DFT results

## BaLa₂Mn₃Sn₃ (space group No. 129), double counting: fixed, bands: r2scan, kelvin: 600, wavelength: 5000
r²SCAN+DMFT at 600 K with a fixed double counting results
paramagnetic gap from the DMFT optics calculation: 0.0 eV
R(5000 nm) from DMFT: 70 %
α_DMFT(λ = 5000 nm): 14.0 per μm
DMFT optical conductivity integrated up to 0.5 eV, normalized to the band-structure value: 50 %
flat-surface solar absorptivity calculated by DMFT: 54 %
DMFT luminous transmittance of a 10 nm thick metallic film: 33 %

## Sm₄TaN₅ (space group No. 12), double counting: following, kelvin: 600, wavelength: 555
r²SCAN+DMFT at 600 K with no U on the anions results
remark: 4f levels left out
paramagnetic gap from the DMFT optics calculation: 0.0 eV
R(555 nm) from DMFT: 14 %
α_DMFT(λ = 555 nm): 14.5 per μm
DMFT optical conductivity integrated up to 0.5 eV, normalized to the band-structure value: 102 %
α_sol (flat metal surface, DMFT): 51 %
DMFT luminous transmittance of a 10 nm thick metallic film: 75 %

## MnCuAs (space group Pnma), double counting: fixed, bands: r2scan, kelvin: 600, wavelength: 5000
r²SCAN+DMFT at 600 K with no U on the anions and a fixed double counting results
remark: as a metal, which may be false
paramagnetic gap from the DMFT optics calculation: 0.0 eV
R(5000 nm) from DMFT: 73 %
α_DMFT(λ = 5000 nm): 15.5 per μm
DMFT optical conductivity integrated up to 0.5 eV, normalized to the band-structure value: 83 %
flat-surface solar absorptivity calculated by DMFT: 47 %
DMFT luminous transmittance of a 10 nm thick metallic film: 33 %